{"formula": "Bi2MoO6", "sg": "Pca21", "xc": "DFT-r2SCAN", "phonon entropy at 50 K [J/(mol K)]": 26.1, "phonon entropy at 100 K [J/(mol K)]": 71.1, "phonon entropy at 200 K [J/(mol K)]": 153.0, "phonon entropy at 298 K [J/(mol K)]": 217.8, "phonon entropy at 600 K [J/(mol K)]": 355.5, "phonon entropy at 1000 K [J/(mol K)]": 464.4}
{"formula": "non-crystalline La32.1Hf6.6O61.3", "xc": "r²SCAN+rVV10", "remark": "a learned potential made the glass", "vibrational entropy at 300 K [k_B per atom]": 3.13, "zero-point energy [meV atom⁻¹]": 50.4}
{"formula": "AlB2-type TiB2", "sg": "P6/mmm", "xc": "DFT-r2SCAN", "dimensionless electron–phonon coupling (EPC) strength λ": 0.12, "Σλ_ν/λ for the three lowest phonon branches (ν = 1–3) [%]": 54, "Tc [K]": 0.00, "superconducting critical temperature Tc (anisotropic calculation) [K]": 0.00, "phonon-enhanced Sommerfeld coefficient [mJ/(K² mol of formula units)]": 1.1, "total DOS at the Fermi level (both spins) [per eV per atom]": 0.13, "experiment": "Sommerfeld coefficient = 1.401 mJ/(mol K²)"}
{"formula": "barium arsenide (Ba2As)", "sg": "Fm-3m, #225", "xc": "PET-OMAD-S (machine-learned potential)", "lowest zone-center optical phonon frequency (negative if imaginary) [cm⁻¹]": 94.96, "mean coefficient of linear thermal expansion at T = 300 K [ppm/K]": 7.145, "Grüneisen constant γ at 300 K": 0.642, "heat capacity Cp at 300 K [J/(mol K)]": 73.86, "298.15 K entropy [J/(mol K)]": 143.07}
{"formula": "Ba2RhPd3Ge4", "sg": "P-4m2", "xc": "DFT-r2SCAN", "formation energy relative to the convex hull [meV atom⁻¹]": 72, "E_coh per atom [eV/atom]": 4.41, "DOS(EF) [per eV per atom]": 0.59, "bare electronic specific heat coefficient γ [mJ/(mol K²)]": 13.8, "volumetric mass density [g cm⁻³]": 7.82}
{"formula": "NiBi2", "xc": "DFT-r2SCAN", "(V_compound − V_elements)/V_elements [%]": -14.1, "enthalpy of formation [kJ/mol]": 6.12, "energy relative to competing phases [kJ/mol]": 6.0}
{"formula": "La-Ir-Ag-Au compound La2IrAgAu", "sg": "P4/nmm, #129", "xc": "DFT-r2SCAN", "formation energy relative to the convex hull [meV atom⁻¹]": 46, "E_coh per atom [eV/atom]": 4.93, "DOS(EF) [per eV per atom]": 0.55, "bare electronic specific heat coefficient γ [mJ/(mol K²)]": 6.50, "volumetric mass density [g cm⁻³]": 10.22, "formation energy per atom including spin-orbit coupling [eV/atom]": -0.656}
{"formula": "Ti2Te3Se", "sg": "Pm, #6", "xc": "r²SCAN+rVV10", "formation energy relative to the convex hull [meV atom⁻¹]": 6, "E_coh per atom [eV/atom]": 4.29, "DOS(EF) [per eV per atom]": 0.34, "bare electronic specific heat coefficient γ [mJ/(mol K²)]": 4.80, "volumetric mass density [g cm⁻³]": 5.88, "formation energy per atom including spin-orbit coupling [eV/atom]": -0.945}
{"formula": "nickel iron selenide (NiFe2Se4)", "case": "(001)-oriented slab, ~10 Å thick", "xc": "PBEsol+DMFT", "linear specific heat coefficient γ [mJ/(mol K²)]": 46.011}
{"formula": "CrMn2", "sg": "P-3m1", "xc": "DFT-r2SCAN", "formation energy relative to the convex hull [meV atom⁻¹]": 29, "E_coh per atom [eV/atom]": 3.29, "DOS(EF) [per eV per atom]": 0.68, "bare electronic specific heat coefficient γ [mJ/(mol K²)]": 4.80, "volumetric mass density [g cm⁻³]": 6.16}
{"formula": "tantalum vanadium silicide (Ta2VSi2)", "sg": "P4/mbm, #127", "xc": "PBEsol+DMFT", "linear specific heat coefficient γ [mJ/(mol K²)]": 10.740}
{"formula": "Hf5Ge2Si2", "sg": "Cmce", "xc": "DFT-r2SCAN", "formation energy relative to the convex hull [meV atom⁻¹]": 19, "E_coh per atom [eV/atom]": 6.22, "DOS(EF) [per eV per atom]": 0.58, "bare electronic specific heat coefficient γ [mJ/(mol K²)]": 12.24, "volumetric mass density [g cm⁻³]": 10.91, "formation energy per atom including spin-orbit coupling [eV/atom]": -0.789}
{"formula": "Pr-Ni-In compound PrNiIn", "sg": "P-62m, #189", "xc": "DFT-r2SCAN", "formation energy relative to the convex hull [meV atom⁻¹]": 7, "DOS(EF) [per eV per atom]": 0.96, "bare electronic specific heat coefficient γ [mJ/(mol K²)]": 6.81, "volumetric mass density [g cm⁻³]": 7.99}
{"formula": "Co-Al compound CoAl5", "sg": "I4/mcm, #140", "xc": "PBEsol+DMFT", "linear specific heat coefficient γ [mJ/(mol K²)]": 4.356}
{"formula": "a-CoFeB (atomic ratio Co:Fe:B = 42:39:19)", "xc": "DFT-r2SCAN", "remark": "a learned potential made the glass", "vibrational entropy at 300 K [k_B per atom]": 2.99, "zero-point energy [meV atom⁻¹]": 48.2}
{"formula": "Gd-Mg-Au-Tl compound Gd3Mg3AuTl2", "sg": "P-62m, #189", "xc": "DFT-r2SCAN", "formation energy relative to the convex hull [meV atom⁻¹]": 0.0, "E_coh per atom [eV/atom]": 3.28, "DOS(EF) [per eV per atom]": 0.42, "bare electronic specific heat coefficient γ [mJ/(mol K²)]": 9.00, "volumetric mass density [g cm⁻³]": 8.52, "formation energy per atom including spin-orbit coupling [eV/atom]": -0.566}
{"formula": "Ca-Co-Ga compound CaCoGa", "sg": "P4/nmm, #129", "xc": "DFT-r2SCAN", "formation energy relative to the convex hull [meV atom⁻¹]": 75, "E_coh per atom [eV/atom]": 3.50, "DOS(EF) [per eV per atom]": 0.47, "bare electronic specific heat coefficient γ [mJ/(mol K²)]": 3.30, "volumetric mass density [g cm⁻³]": 4.64}
{"formula": "thallium monochloride (TlCl)", "sg": "Cmcm, #63", "xc": "r²SCAN+rVV10", "CV at 50 K [J/(mol K)]": 32.8, "CV at 100 K [J/(mol K)]": 44.0, "CV at 200 K [J/(mol K)]": 48.2, "CV at 298 K [J/(mol K)]": 49.2, "CV at 600 K [J/(mol K)]": 49.6, "CV at 1000 K [J/(mol K)]": 49.8, "experiment": "TlCl (Pm-3m): heat capacity = 50.9 J/(mol K) (298 K)"}
{"formula": "Sc-Zr-Co compound ScZrCo4", "sg": "F-43m, #216", "xc": "DFT-r2SCAN", "formation energy relative to the convex hull [meV atom⁻¹]": 14, "E_coh per atom [eV/atom]": 5.02, "DOS(EF) [per eV per atom]": 0.82, "bare electronic specific heat coefficient γ [mJ/(mol K²)]": 11.58, "volumetric mass density [g cm⁻³]": 7.50}
{"formula": "La-Ni-Zn compound LaNi3Zn9", "sg": "C2/m, #12", "xc": "DFT-r2SCAN", "formation energy relative to the convex hull [meV atom⁻¹]": 47, "E_coh per atom [eV/atom]": 2.66, "DOS(EF) [per eV per atom]": 0.46, "bare electronic specific heat coefficient γ [mJ/(mol K²)]": 14.0, "volumetric mass density [g cm⁻³]": 7.90}
{"formula": "amorphous Ta72Ga17Hf11 oxide", "xc": "r²SCAN+rVV10", "remark": "a learned potential made the glass", "vibrational entropy at 300 K [k_B per atom]": 2.45, "zero-point energy [meV atom⁻¹]": 71.5}
{"formula": "Sc8C3OSe4", "sg": "R-3m, #166", "xc": "DFT-r2SCAN", "formation energy relative to the convex hull [meV atom⁻¹]": 35, "E_coh per atom [eV/atom]": 5.91, "DOS(EF) [per eV per atom]": 0.29, "bare electronic specific heat coefficient γ [mJ/(mol K²)]": 11.0, "volumetric mass density [g cm⁻³]": 4.71}
{"formula": "scandium magnesium nitride (Sc2MgN)", "sg": "Pmmn, #59", "xc": "r²SCAN, quasi-harmonic to first order, at constant pressure, with the electrons' part, if any", "r2SCAN isobaric heat capacity at 300 K [J/(mol K)]": 87.6}
{"formula": "Ti2NbMo", "sg": "Cmcm", "xc": "DFT-r2SCAN", "formation energy relative to the convex hull [meV atom⁻¹]": 41, "E_coh per atom [eV/atom]": 5.39, "DOS(EF) [per eV per atom]": 1.15, "bare electronic specific heat coefficient γ [mJ/(mol K²)]": 10.84, "volumetric mass density [g cm⁻³]": 7.06}